DFT-r2SCAN predicts that SrReO₄ (strontium rhenium oxide) in Cmcm (remark: the magnetic order is undecided) has a largest atomic moment of 0.08 μB, a magnetisation of 0.03 T, a size of the spin polarisation at Fermi level of 6 % and a lead of parallel spins over the best other order of 1 meV per magnetic atom.

r2SCAN with spin–orbit coupling gives Cr2Co9Ni in P4/mmm an orbital moments (spins along c, Ni) of 0.041 μB and an orbital moments (spins along a, Ni) of 0.042 μB.